Calculated properties

orthorhombic ordered GaP$_{0.25}$Sb$_{0.75}$ [Pmm2]
functional: PBEsol
volume of the unit cell: 209.6 Å³
number of atoms in the cell: 8

rhombohedral HgMgSeTe [R3m]
functional: SevenNet-0 (machine-learned potential)
unit cell volume (hexagonal axes): 772.7 Å³
number of formula units Z: 6

half-Heusler LiInGe [F-43m]
functional: r2SCAN
volume of the unit cell (12 atoms): 252.6 Å³

Ta2CoAl3 [R-3m]
functional: rVV10
conventional cell volume (hexagonal axes): 268.5 Å³
number of atoms in the cell: 18
volume per atom: 14.92 Å³

hexagonal hafnium gallium oxide Hf$_2$GaO [P6$_3$/mmc]
functional: AM05
unit-cell volume: 118.7 Å³
number of formula units Z: 2

monoclinic GeIrF$_8$ [Pc]
functional: r²SCAN+rVV10
conventional cell volume (80 atoms): 960.0 Å³

tetragonal lanthanum manganese oxide La$_2$MnO$_4$ [I4/mmm]
functional: r2SCAN
unit cell volume (14 atoms): 196.3 Å³
volume per atom: 14.02 Å³

BeAs2O6 [P42/mnm]
functional: r2SCAN
cell volume V (18 atoms): 153.2 Å³

tetragonal SmMn$_2$Ga$_2$ intermetallic [I4/mmm]
functional: SevenNet-0 (machine-learned potential)
remark: not the ground state
volume of the conventional unit cell (10 atoms): 179.2 Å³

cubic Ca$_3$GeS [Pm-3m]
functional: PET-OMAD-S (machine-learned potential)
volume of the conventional unit cell (5 atoms): 140.1 Å³
volume per atom: 28.02 Å³

monoclinic In$_2$Cu$_2$S$_3$Se [C2]
functional: r2SCAN
volume of the unit cell: 352.0 Å³
number of formula units Z: 2

trigonal Pd$_2$AuSn$_2$ intermetallic [P3m1]
functional: PET-OMat-S (machine-learned potential)
volume of the unit cell: 101.0 Å³
number of atoms in the cell: 5

NbW4Cr5 [P4/mmm]
functional: LDA
volume of the unit cell: 133.1 Å³
number of formula units Z: 1
volume per atom: 13.31 Å³

monoclinic bismuth tantalum oxide BiTaO$_4$ [P2/c]
functional: r2SCAN
unit cell volume (12 atoms): 160.0 Å³

KMn2InCl8 [C2/m]
functional: r²SCAN+U+rVV10
volume of the conventional unit cell (Z = 2): 629.8 Å³

tetragonal silver copper tin telluride Ag$_2$CuSnTe$_4$ [I-42m]
functional: MACE-MPA-0 (machine-learned potential)
volume of the conventional unit cell (Z = 2): 509.8 Å³
volume per atom: 31.87 Å³